{"compound": "K3NaS2", "space_group": "P42/mcm, No. 132", "method": "r2SCAN+rVV10", "net magnetic moment [μB/formula unit]": 0.00}
{"compound": "BaLaO6RuSr", "space_group": "R3, No. 146", "method": "HSE06@PBE", "remark": "another spin order may be lower", "total spin moment per formula unit [μB]": 3.0}
{"compound": "AgMg3O4", "space_group": "Pm-3m", "method": "r²SCAN", "net magnetic moment per f.u. [μB]": 0.00}
{"compound": "AuCuO4Sr2", "space_group": "P4/mmm, No. 123", "method": "mBEEF", "remark": "doubtful: the cell isn't fully relaxed", "total spin moment [μB/formula unit]": 0.27}
{"compound": "GeSe2", "space_group": "Fdd2", "method": "r²SCAN", "net magnetic moment per f.u. [μB]": 0.00}
{"compound": "Ga4PdRh2", "space_group": "P4/mmm, No. 123", "method": "BEEF-vdW", "total magnetic moment [μB per formula unit]": 0.00}
{"compound": "Co12PdCu2", "space_group": "C2/m", "method": "r²SCAN", "remark": "the magnetic order is undecided", "magnetic moment [μB per formula unit]": 22.22}
{"compound": "AlCa2NbO6", "space_group": "R3, No. 146", "method": "r²SCAN", "total magnetic moment per formula unit [μB]": 0.00}
{"compound": "CdCs2GeSe4", "space_group": "I-42m, No. 121", "method": "r2SCAN+rVV10", "total magnetic moment per formula unit [μB]": 0.00}
{"compound": "As2Mg2SeSr2", "space_group": "R-3m, No. 166", "method": "r²SCAN", "total magnetic moment [μB per formula unit]": 0.00}
{"compound": "CsSCN", "space_group": "Pnma", "method": "r2SCAN+rVV10", "net magnetic moment [μB/formula unit]": 0.00}
{"compound": "Li8Nb7O24Ta", "space_group": "R3, No. 146", "method": "HSE", "total magnetic moment [μB/formula unit]": 0.00}
{"compound": "cubic antiperovskite Ca3NPb", "method": "r²SCAN", "magnetic moment per formula unit [μB]": 0.47}
{"compound": "As3Ti5", "space_group": "P63/mcm, No. 193", "method": "r²SCAN", "remark": "the magnetic order is undecided", "total spin moment per formula unit [μB]": 1.4}
{"compound": "Co4CuPt", "space_group": "P-6, No. 174", "method": "LDA", "remark": "another spin order may be lower", "net moment per formula unit [μB]": 6.93}
{"compound": "Fe2LiO8Rh3", "space_group": "R-3m, No. 166", "method": "r2SCAN+U", "total spin moment per formula unit [μB]": 0.00}
{"compound": "PtSr3Zn2", "space_group": "Pnma, No. 62", "method": "r²SCAN", "total magnetic moment [μB/formula unit]": 0.00}
{"compound": "NaCa2Cu6Ge6", "space_group": "I4/mmm", "method": "GGA-PBEsol", "magnetic moment [μB/formula unit]": 0.00}
{"compound": "H15Zr4", "space_group": "I-43d, No. 220", "method": "r²SCAN", "magnetic moment [μB/formula unit]": 0.00}
{"compound": "N2UZr", "space_group": "R-3m, No. 166", "method": "r²SCAN", "magnetic moment per formula unit [μB]": 2.1}
{"compound": "MnS2Te", "space_group": "R-3m, No. 166", "method": "HSE", "remark": "another spin order may be lower", "net moment [μB/formula unit]": 4.05}
{"compound": "vacancy-ordered double perovskite Rb2ZrI6", "space_group": "Fm-3m", "method": "r2SCAN+rVV10", "total spin moment [μB/formula unit]": 0.00}
{"compound": "SrAlSiN3", "space_group": "Cc", "method": "r2SCAN+rVV10", "magnetic moment [μB per formula unit]": 0.00}
{"compound": "FeO6SbZr", "space_group": "P42nm, No. 102", "method": "r2SCAN+U", "total spin moment per formula unit [μB]": 0.00}
{"compound": "Pt2ScY", "space_group": "Pmmn, No. 59", "method": "r²SCAN", "net moment [μB/formula unit]": 0.00}
{"compound": "BaCuO6S", "space_group": "P312, No. 149", "method": "revTPSS", "remark": "another spin order may be lower", "total spin moment [μB per formula unit]": 1.01}
{"compound": "MgV4O10", "space_group": "P-1", "method": "r2SCAN+U", "remark": "the magnetic order is undecided", "magnetic moment [μB per formula unit]": 2.00}
{"compound": "TlICl", "space_group": "R-3m", "method": "r2SCAN+rVV10", "total magnetic moment per formula unit [μB]": 0.00}
{"compound": "Co4Ir", "space_group": "C2/m, No. 12", "method": "GGA-PBE", "remark": "another spin order may be lower", "net moment [μB/formula unit]": 6.93}
{"compound": "Cl7Cu2Rb3", "space_group": "Ccce, No. 68", "method": "HSE", "total magnetic moment per formula unit [μB]": 0.00}
{"compound": "Cu4Te3S", "space_group": "Pmm2", "method": "r2SCAN+rVV10", "total magnetic moment [μB per formula unit]": 0.00}
{"compound": "Ge3La5", "space_group": "P63/mcm, No. 193", "method": "RPBE", "net moment [μB/formula unit]": 0.00}